{"formula": "RbSb(AsO4)2", "sg": "R-3", "xc": "DFT (r2SCAN)", "n-type DOS effective mass [m_e]": 0.63, "Nc at room temperature [cm⁻³]": 1.2e+19, "energy separation to the next conduction band [eV]": 2.20, "effective mass (holes) [m_e]": 4.2, "hole density-of-states effective mass [m_e]": 7.1, "effective density of states in the valence band at room temperature [cm⁻³]": 4.8e+20}
{"formula": "Br4 Pb1 Tl2", "sg": "Pbam", "xc": "r2SCAN+rVV10", "n-type DOS effective mass [m_e]": 1.2, "Nc at room temperature [cm⁻³]": 3.1e+19, "energy separation to the next conduction band [eV]": 0.00, "effective mass (holes) [m_e]": 0.83, "hole density-of-states effective mass [m_e]": 0.99, "effective density of states in the valence band at room temperature [cm⁻³]": 2.5e+19}
{"formula": "C8H16N4O5", "sg": "P21", "xc": "r2SCAN+rVV10", "n-type DOS effective mass [m_e]": 17, "Nc at room temperature [cm⁻³]": 1.8e+21, "energy separation to the next conduction band [eV]": 0.00, "effective mass (holes) [m_e]": 5.9, "hole density-of-states effective mass [m_e]": 5.1, "effective density of states in the valence band at room temperature [cm⁻³]": 2.9e+20}
{"formula": "C4H26B14N4O26", "sg": "P-1", "xc": "r2SCAN+rVV10", "n-type DOS effective mass [m_e]": 0.96, "Nc at room temperature [cm⁻³]": 2.4e+19, "energy separation to the next conduction band [eV]": 0.79, "effective mass (holes) [m_e]": 22, "hole density-of-states effective mass [m_e]": 13, "effective density of states in the valence band at room temperature [cm⁻³]": 1.2e+21}
{"formula": "Ca2 F8 Mo1 Na1", "sg": "Cmmm", "xc": "r2SCAN+U", "n-type DOS effective mass [m_e]": 0.44, "Nc at room temperature [cm⁻³]": 7.4e+18, "separation between the lowest conduction band and the next one of the same spin [eV]": 0.16, "absolute energy difference between the majority- and minority-spin conduction band edges [eV]": 0.05, "effective mass (holes) [m_e]": 34, "hole density-of-states effective mass [m_e]": 21}
{"formula": "Cr1 H10 N4 O8 S2", "sg": "P-1", "xc": "r2SCAN+rVV10", "n-type DOS effective mass [m_e]": 6.9, "Nc at room temperature [cm⁻³]": 4.5e+20, "separation between the lowest conduction band and the next one of the same spin [eV]": 0.82, "hole density-of-states effective mass [m_e]": 20, "effective density of states in the valence band at room temperature [cm⁻³]": 2.2e+21, "energy separation to the next valence band of the same spin [eV]": 0.96}
{"formula": "C12H10Br4", "sg": "P-1", "xc": "r2SCAN+rVV10", "n-type DOS effective mass [m_e]": 5.7, "Nc at room temperature [cm⁻³]": 3.4e+20, "energy separation to the next conduction band [eV]": 0.02, "effective mass (holes) [m_e]": 3.9, "hole density-of-states effective mass [m_e]": 5.6, "effective density of states in the valence band at room temperature [cm⁻³]": 3.3e+20}
{"formula": "Ba2Cu2NiF12", "sg": "P-1", "xc": "r2SCAN+U", "n-type DOS effective mass [m_e]": 2.7, "Nc at room temperature [cm⁻³]": 1.1e+20, "separation between the lowest conduction band and the next one of the same spin [eV]": 0.32, "absolute energy difference between the majority- and minority-spin conduction band edges [eV]": 4.34, "effective mass (holes) [m_e]": 5.4, "hole density-of-states effective mass [m_e]": 3.3}
{"formula": "Al1 S4 Se4 Ti4", "sg": "F-43m", "xc": "DFT (r2SCAN)", "n-type DOS effective mass [m_e]": 1.8, "Nc at room temperature [cm⁻³]": 6.3e+19, "separation between the lowest conduction band and the next one of the same spin [eV]": 0.08, "effective mass (holes) [m_e]": 3.1, "hole density-of-states effective mass [m_e]": 2.9, "effective density of states in the valence band at room temperature [cm⁻³]": 1.2e+20}
{"formula": "C14H40N6O16", "sg": "P-1", "xc": "r2SCAN+rVV10", "n-type DOS effective mass [m_e]": 20, "Nc at room temperature [cm⁻³]": 2.2e+21, "energy separation to the next conduction band [eV]": 0.35, "effective mass (holes) [m_e]": 31, "hole density-of-states effective mass [m_e]": 13, "effective density of states in the valence band at room temperature [cm⁻³]": 1.1e+21}
{"formula": "Ca2 Lu1 Nb1 O6", "sg": "P21/c", "xc": "DFT (r2SCAN)", "n-type DOS effective mass [m_e]": 1.2, "Nc at room temperature [cm⁻³]": 3.3e+19, "energy separation to the next conduction band [eV]": 0.06, "effective mass (holes) [m_e]": 2.5, "hole density-of-states effective mass [m_e]": 4.4, "effective density of states in the valence band at room temperature [cm⁻³]": 2.3e+20}
{"formula": "Ag1 Cl3 Rb2", "sg": "Pnma", "xc": "r2SCAN+rVV10", "n-type DOS effective mass [m_e]": 0.45, "Nc at room temperature [cm⁻³]": 7.5e+18, "energy separation to the next conduction band [eV]": 0.33, "effective mass (holes) [m_e]": 6.8, "hole density-of-states effective mass [m_e]": 10, "effective density of states in the valence band at room temperature [cm⁻³]": 8.2e+20}